Cu2MnAl Heusler alloy (space group Fm-3m) | SCAN | net moment: 0.94 μB per atom [lab value: saturation moment per atom = 1.02 μB (printed as average moment per Mn atom)]
Nb₂Ba₂O₇ (space group C2/m), [010] axis strained uniaxially by -3% | HSE06 hybrid DFT | calculated smallest direct gap: 5.820 eV
Cu₄CaBa₂O₈ (space group Cmmm) | r2SCAN meta-GGA | resistivity times mean free path along worst axis: 344 ×10⁻¹⁶ Ω m²
C7H8ClNO (space group P21/c) | r2SCAN+rVV10 | distance to the next valence band: 0.00 eV
silver tetrachloroaurate (AgAuCl₄) (space group C2/c), (100) surface, Cl-terminated, with Cl and AgAu beneath | r2SCAN+rVV10 | calculated gap at face: 0.71 eV
Hf8C4N (space group R-3m), O substituting for C (site 1 of 2), 1 in 8 | HSE06 hybrid DFT (remark: doubtful: it includes the strain energy of another functional's geometry) | substitution energy: -3.05 eV
Au₃MgCa₂ (space group P3̄m1) | r2SCAN meta-GGA | states at Fermi level with spin-orbit coupling: 0.45 per eV per atom
elemental silicon (Si), In_Si-V_Si associate | r2SCAN meta-GGA | binding energy (positive if they attract) (In_Si(-1) + v_Si(+1) → In_Si–v_Si(0)): 2.36 eV | binding energy (positive if they attract) (In_Si(-1) + v_Si(0) → In_Si–v_Si(-1)): 1.95 eV | binding energy (positive if they attract) (In_Si(-1) + v_Si(-1) → In_Si–v_Si(-2)): 1.53 eV
V₃Mg₄CaO₁₂ (space group Cc) | r2SCAN+U shifted to the HSE06 gap | calculated onset above band gap: 0.04 eV | onset of direct absorption at 10 per μm: 5.31 eV | direct absorption at 589 nm: 0.00 per μm | efficiency of an ideal solar cell 0.5 μm thick by direct absorption: 3.6 %
P63/mmc Mo2GaC(0001) on P42/mnm MgF2(101), fit 4 | r2SCAN+rVV10 | shortest distance across: 2.20 Å | interface dipole: 0.638 eV
AcSr₂NaTe₃Se (space group Pm) | DFT-LDA | energy of formation: -1.63 eV per atom
CuRh₂Mg₈ (space group C2/m) | r2SCAN meta-GGA | states at the Fermi level: 0.34 per eV per atom
FeZrHf (space group C2/m) | r2SCAN meta-GGA | mean Bader basin volume (Hf): 19.4 Å³ | mean Bader basin volume (Zr): 17.0 Å³ | mean Bader basin volume (Fe): 19.9 Å³
Bi12ZrO20 (space group I23) | HSE06 hybrid DFT | calculated least direct gap: 3.85 eV
GdLaCuO₄ (space group I4/mmm), random alloy | r2SCAN meta-GGA | mean sizes of spin moments in atomic spheres (Gd): 6.85 μB | mean sizes of spin moments in atomic spheres (Cu): 0.48 μB
In₅Ni (space group Pmma) | r2SCAN meta-GGA | bulk modulus: 60 GPa
Sr3Al2Sn2 (space group Immm), (101) surface, ending in half a plane of Sr over Sn | r2SCAN meta-GGA | surface energy: 0.95 J/m²
wurtzite-stannite HgCu₂GeS₄ (space group Pmn2₁), F_S, Wyckoff position 4b at (0.23, 0.84, 0.14), most favourable chemical potential limit for the defect | r2SCAN with HSE06 band edges | formation energy with Fermi level at valence band top (charge +1): 0.37 eV | formation energy with Fermi level at valence band top (charge -1): 2.40 eV | formation energy with Fermi level at valence band top (charge -2): 4.01 eV
Sn₂HgMgP₄ (space group I4̄) | r2SCAN meta-GGA | hole mass in the heaviest direction: 0.54 mₑ | holes' distance to the next band at their edge: 0.03 eV | holes' least distance to the next band, among the states near their edge: 0.00 eV | distance from the holes' edge to the other spin's: 0.00 eV
Pt₂MgSi₂ (space group C2/m) | r2SCAN meta-GGA | energy of formation: -0.73 eV per atom
Mo2TeSe3 (space group Pm) | r2SCAN+rVV10 | colour CIELAB (L*): 68 | colour CIELAB (a*): -1 | colour CIELAB (b*): -3 | colour CIELAB (C*): 3
In₅Ru₂Hf₄ (space group P2/m) | r2SCAN meta-GGA | states at the Fermi level per eV per atom of its element (Hf 5d): 0.65 | states at the Fermi level per eV per atom of its element (Ru 4d): 0.44 | states at the Fermi level per eV per atom of its element (In 5s): 0.039 | states at the Fermi level per eV per atom of its element (In 5p): 0.35
C₆H₄Cl₃NO₂S (space group P2₁/c) | r2SCAN+rVV10 | energy above hull: 414 meV/atom | cohesive energy: 4.43 eV/atom | density: 1.90 g/cm³
LuMgAu2 (space group Fm-3m) | r2SCAN meta-GGA | permittivity at 633 nm (ε1): -13 | permittivity at 633 nm (ε2): 4.6
Pt₃Sr₂ (space group Immm) | r2SCAN meta-GGA | states at Fermi level with spin-orbit coupling: 0.30 per eV per atom
GaSnO2Cl (space group P21/m) | r2SCAN+rVV10 | electrons per atom (filled shells, Ga 4s): 0.6 | band centre from the valence band top (filled shells, Ga 4s): -6.92 eV | electrons per atom (filled shells, Ga 4p): 0.8 | band centre from the valence band top (filled shells, Ga 4p): -4.29 eV | electrons per atom (filled shells, Sn 5s): 1.6 | band centre from the valence band top (filled shells, Sn 5s): -3.90 eV
Ca3Ag3Al (space group C2/m), (100) surface, ending in Ca over Ag | r2SCAN meta-GGA | tensile surface stress averaged over directions: -0.1 N/m
ScLaSb (space group I4/mmm) | r2SCAN+rVV10 | resistivity times mean free path along worst axis: 66.0 ×10⁻¹⁶ Ω m² | spin polarisation of current: 44 %
CaAuAs (space group P63/mmc) | r2SCAN+SOC (remark: The undoped crystal's own electrons and holes change the coefficient by 10 μV/K or more up to 10²⁰ per cm³ at 300 K, up to 10²⁰ at 600 K and up to 10²⁰ at 900 K, and the second set's often at heavier doping and lower temperature too. Those values hang on the overlap, and on giving electrons and holes the same relaxation time. r2SCAN can close a real gap) | undoped Seebeck coefficient (300 K): 29 μV/K | undoped Seebeck coefficient (600 K): 17 μV/K | undoped Seebeck coefficient (900 K): 6 μV/K
Al₄CoRhRu₂ (space group R3̄m), neutral V_Co, supercell size: 32 atoms, reference: pure elements | DFT (PBEsol) | defect formation energy: 1.86 eV
Ho3Os4Ge13 (space group Pm-3n) | r2SCAN meta-GGA | volume: 18.2 Å³ per atom
SnMg₃Si₂O₈ (space group C2/m) | DFT (PBEsol) | mean electron mass: 2.35 electron masses